| Compound | Space group | Theory | Result |
|---|---|---|---|
| PdSbO4 | Cmmm, orthorhombic | r2SCAN | max. atomic-sphere spin moment ms 0.49 Bohr magnetons |
| ordered V3Ga0.75Al0.25 | Pmmm, orthorhombic | r2SCAN | max. atomic-sphere spin moment ms 1.25 Bohr magnetons |
| Ba4Mn3O7(BO3) | Amm2, orthorhombic | r2SCAN+U | max. atomic-sphere spin moment ms 3.35 Bohr magnetons |
| CH6MnN10 | P21/c, monoclinic | r2SCAN+rVV10 | max. atomic-sphere spin moment ms 4.03 Bohr magnetons; average spin splitting in the highest 1 eV of occupied states 0.009 eV; average spin splitting in the lowest 1 eV of unoccupied states 0.020 eV; total energy of the lowest non-AM ordering minus that of the lowest AM ordering 12 meV per magnetic atom |
| MgMn3TiO8 | P1 | r2SCAN+U | max. atomic-sphere spin moment ms 3.30 Bohr magnetons |
| NaFe2Mo3O12 | P-1 | r2SCAN+U | max. atomic-sphere spin moment ms 4.00 Bohr magnetons |
| Rb4LiCu3F12 | I4/mmm, tetragonal | r2SCAN | max. atomic-sphere spin moment ms 1.07 Bohr magnetons |
| Nb2Mn3Ge | R-3m, rhombohedral | r2SCAN | max. atomic-sphere spin moment ms 2.95 Bohr magnetons |